With DFT-r2SCAN, we obtain for AlCaO₆Te (P-31c, #163) a magnetization of 0.11 T and a spin polarization at the Fermi level of -100 %.

With DFT-r2SCAN, we obtain for IrSiZn₂ (P6₃/mmc, #194) a ρλ figure of merit along the worst transport axis of 65.1 ×10⁻¹⁶ Ω m².

Calculations on Rb2VOF4 (Pna21) with r2SCAN+U yield a NN V–O separation of 1.61 Å, a NN V–F separation of 1.90 Å and a NN Rb–F separation of 2.80 Å.

Calculations on CuMnRh₂ (P4/mmm, #123) with DFT-r2SCAN yield a single-crystal elastic constant C11 of 268 GPa, a single-crystal elastic constant C12 of 128 GPa, a single-crystal elastic constant C13 of 171 GPa, a single-crystal elastic constant C33 of 221 GPa, a single-crystal elastic constant C44 of 130 GPa and a single-crystal elastic constant C66 of 99.5 GPa.

With DFT-r2SCAN, we obtain for Au₂Pb (Fd-3m, #227) a mean Au Bader volume of 20.7 Å³ and a mean Pb Bader volume of 23.6 Å³.

With DFT-r2SCAN, we obtain for CuAuS (Cmcm) a Fröhlich coupling constant α for electrons of 0.324, a polaron binding energy for electrons of 5.0 meV, an electron polaron effective mass of 0.30 m_0, an αh of 0.673, a h⁺ polaron binding energy of 11 meV and a hole polaron effective mass of 1.3 m_0.

With DFT-r2SCAN, we obtain for Mn2CoB2 (Cmmm) an absolute value of eQV_zz/h at the cobalt nucleus of 21.7 MHz, a highest pure quadrupole resonance frequency of cobalt of 4.63 MHz, a main component Vzz of the EFG tensor at B of 0.25 ×10²¹ V/m², an EFG asymmetry (B) of 0.61, an absolute value of eQV_zz/h at the boron nucleus of 0.244 MHz and a highest pure quadrupole resonance frequency of boron of 0.129 MHz.

Calculations on FeMn₂Rh (I-4m2, #119) with DFT-r2SCAN yield a ρλ figure of merit along the worst transport axis of 19.5 ×10⁻¹⁶ Ω m² and a current spin polarisation P of 38 %.